Calculated properties

## intermetallic MnPt2Al4 [R-3m]
DFT-PBEsol results
remark: other calculations of this phase find no net moment
total spin moment: 1.91 μB/formula unit

## TlCaCl3 [Cmcm]
r²SCAN+rVV10 results
total spin moment: 0.00 μB/formula unit

## K2F (potassium fluoride) [P6_3/mmc]
DFT-r2SCAN results
total spin moment: 0.00 μB/formula unit

## intermetallic LiMgCuBe3 [R-3m]
DFT-r2SCAN results
total spin moment: 0.00 μB/formula unit